{"formula": "zinc-blende GaSb", "sg": "F-43m", "xc": "PBE", "volume of the unit cell [Å³]": 243.4, "number of atoms in the cell": 8}
{"formula": "AlGaO3", "sg": "R-3, #148", "xc": "SevenNet-l3i5 (machine-learned potential)", "conventional cell volume (hexagonal axes, 30 atoms) [Å³]": 281.7}
{"formula": "AlInO3", "sg": "Cm, #8", "xc": "MACE-MPA-0+D3(BJ) (machine-learned potential)", "volume of the conventional unit cell (20 atoms) [Å³]": 230.1}
{"formula": "CuIr2Rh", "sg": "I-4m2, #119", "xc": "LDA", "unit cell volume (Z = 2) [Å³]": 105.0, "volume per atom [Å³]": 13.13}